First-principles data

Pd substituting for Ag (Pd$_{\mathrm{Ag}}$) in Ag$_3$InS$_6$Sb$_2$ in No. 146 was studied in the study of a defect (r2SCAN+rVV10, against HSE06's band edges), where its defect formation energy at mid-gap under the most favorable growth conditions equals 0.66 eV.